Simulation summary

Formula  Symmetry  Theory  Result
Y6NiSi2S14  P3  r²SCAN  nearest neighbours (Si–S) 2.10 Å; nearest neighbours (Ni–S) 2.49 Å; nearest neighbours (Y–S) 2.69 Å
La2Pt3Ga  Fmmm  r²SCAN  nearest neighbours (Pt–Ga) 2.47 Å; nearest neighbours (La–Pt) 3.17 Å